Calculated properties

* CaMg₂VO₄ (space group Cmmm): HISS (remark: not the ground state) conventional cell volume (16 atoms) 169.8 Å³
* BaSr₂Nb₂O₈ (space group R3m): SevenNet-l3i5+D3(BJ) (machine-learned potential) conventional cell volume (hexagonal axes, 39 atoms) 646.9 Å³, volume per atom 16.59 Å³
* VMn₂Tl (space group Fm3̄m): DFT (PBEsol) (remark: doubtful) conventional cell volume (16 atoms) 237.0 Å³
* CdZrN₂ (space group R3̄m): MACE-MPA-0 (machine-learned potential) conventional cell volume (hexagonal axes, 12 atoms) 159.2 Å³
* SnZnSe₂ (space group I4/mcm): PET-OMAD-S (machine-learned potential) (remark: doubtful) conventional cell volume (Z = 4) 331.8 Å³, volume per atom 20.74 Å³
* PtPbSe (space group Pca2₁): DFT (r2SCAN) conventional cell volume (12 atoms) 266.1 Å³, volume per atom 22.18 Å³
* BiCuSe₂ (space group Pnma): HSE06+D3 conventional cell volume 378.4 Å³, number of atoms in the cell 16
* TlGaTe₂ (space group P4/mmm): DFT (PBEsol) conventional cell volume 115.0 Å³, number of atoms in the cell 4
* 10H-PbI₂: PBE+D3(BJ) conventional cell volume 628.2 Å³, number of formula units Z 5
* FrLaO₂ (space group P6₃/mmc): hybrid DFT (HSE06) conventional cell volume 173.9 Å³, number of formula units Z 2
* Cs5GdTe4 (space group I-4): DFT (PBE) conventional cell volume (20 atoms) 1150 Å³
* SrSc₄Pt₅ (space group R3̄m): r2SCAN+rVV10 conventional cell volume (hexagonal axes) 591.9 Å³, number of formula units Z 3, volume per atom 19.73 Å³